LaYAsS (space group R3m)
functional: r2SCAN+rVV10
interband ε2 (0.5 eV): 7.6
interband ε2 (0.75 eV): 1.8
interband ε2 (1 eV): 0.78
interband ε2 (1.25 eV): 0.46
interband ε2 (1.5 eV): 0.38
interband ε2 (2 eV): 1.2

Sr2ZnSbO6 (space group I4/m)
functional: r2SCAN
interband ε2 (3 eV): 0.04
interband ε2 (5 eV): 0.97

ZrNiGa (space group P-62m)
functional: r2SCAN
interband ε2 (3 eV): 18
interband ε2 (5 eV): 10

Y6In2O (space group Fm-3m)
functional: r2SCAN
interband ε2 (3 eV): 7.2
interband ε2 (5 eV): 9.9